orthorhombic NTiW (Cmmm); PBE; unit-cell volume 148.5 Å³; number of atoms in the cell 12
monoclinic Nb₂O₄V (Cm); r2SCAN+U; unit-cell volume (Z = 2) 161.0 Å³
orthorhombic Cd₃Hg₂S₄Te (Imm2); PBEsol; unit-cell volume 533.0 Å³; number of formula units Z 2
LiMn2Si4B24 (P1); r2SCAN; unit-cell volume 282.7 Å³; number of atoms in the cell 31; volume per atom 9.120 Å³